Simulation summary

Within DFT-r2SCAN, V2O5 (Fdd2) is found to have a lowest q = 0 optical phonon frequency ν_opt (minus sign if imaginary) of 26.49 1/cm, a mean high-frequency relative permittivity of 3.124 and a directionally averaged long-wavelength refractive index of 1.768. In experiments on V2O5 (Pmmn), the electronic permittivity is 4 and the refractive index is 2.42.
Within DFT-r2SCAN, cubic ScNbRu₄ (F-43m) (fixed ScNbCo₄ cell) is found to have a lowest q = 0 optical phonon frequency ν_opt (minus sign if imaginary) of -96.14 1/cm.
Within DFT-HSE06, monoclinic tungsten trioxide (P2₁/c) (+1% strain applied along the [010] axis) (remark: doubtful: the cells may differ in a second way, such as a distortion that only some of them made, so their differences needn't come from the stated change) is found to have a lowest q = 0 optical phonon frequency ν_opt (minus sign if imaginary) of 27.29 1/cm.
tetragonal Hf₂Ti₂O (P4/mmm) was studied in PET-OMAD-S (machine-learned potential), where its lowest q = 0 optical phonon frequency ν_opt (minus sign if imaginary) equals 122.9 1/cm.
Within DFT-PBEsol, tetragonal CaAg₅In (I-4m2) is found to have a lowest q = 0 optical phonon frequency ν_opt (minus sign if imaginary) of 58.97 1/cm, a phonon-limited basal-plane resistivity at room temperature of 13.45 μΩ·cm, a phonon resistivity ρph parallel to c at room temperature of 15.34 μΩ·cm, a dimensionless electron–phonon coupling λel-ph of 0.366 and an electronic MFP λe (T = 300 K) of 11.18 nm.
HfSeH2 (R3m) (-1.5% biaxial strain in the (0001) plane) was studied in BLYP, where its lowest q = 0 optical phonon frequency ν_opt (minus sign if imaginary) equals 159.6 1/cm.
Within PET-OMAD-S (machine-learned potential), trigonal Pb₂Cd₃SnSe₆ (P3m1) is found to have a lowest q = 0 optical phonon frequency ν_opt (minus sign if imaginary) of 26.70 1/cm.
Within DFT-PBEsol, full-Heusler MnFe₂Si ((110) plane strained biaxially by +0.8%) is found to have a lowest q = 0 optical phonon frequency ν_opt (minus sign if imaginary) of 241.2 1/cm.